When the 151Eu Mössbauer spectrum of hexagonal Eu<sub>4</sub>OI<sub>6</sub> in P6<sub>3</sub>mc is calculated with r²SCAN+rVV10, the site-averaged isomer shift δ<sub>IS</sub> (rel. to EuF<sub>3</sub>) is -13.6 mm/s.